- γ-copper(I) iodide (space group F-43m): HSE06+D3 total magnetic moment per atom 0.00 μB/atom
- Cs2MnF2Cl4 (space group I4/mmm), (100) surface, 6.9 Å film: hybrid DFT (HSE06) total magnetic moment per atom 0.33 μB/atom
- Hf₅Nb₃ (space group Pmma): DFT (r2SCAN) total magnetic moment per atom 0.00 μB/atom
- Gd₁₆AgCu₁₅O₄₈ (space group C2/m): hybrid DFT (HSE06) (remark: the magnetic order is undecided) total magnetic moment per atom 0.00 μB/atom
- TiNb (space group P21/m): DFT (r2SCAN) total magnetic moment per atom 0.00 μB/atom
- CrAl2 (space group Pnma), spins alternating (010) planes: DFT-PBEsol total magnetic moment per atom 0.00 μB/atom
- Li₄GdSbO₆ (space group C2): DFT (r2SCAN) total magnetic moment per atom 0.58 μB/atom
- Fe₂CoPdNi₄ (space group Pmma), 2 + 2 superlattice: DFT-PBEsol total magnetic moment per atom 1.29 μB/atom